First-principles data

Compound, Symmetry, Method, Shear modulus μ [GPa], E [GPa]
Tb5Pd2Sb, "I4/mcm, #140", r²SCAN, 23, 63